DFT results

formula	symmetry	system	theory	calculated band-gap energy [eV]
hexagonal Laves phase MgIr₂	-	-	hybrid DFT (HSE06)	0.0
Sc₂Sn₃N₄	P3̄m1	-	r²SCAN+rVV10	0.2
Sr₃Ga₃Ge₂TaO₁₄	P321	ε_biax = +1% in the (0001) plane	DFT (r2SCAN)	4.2
TlCd₅O(OH)₆F₅	Pm	-	an optimally tuned hybrid with spin-orbit coupling	3.2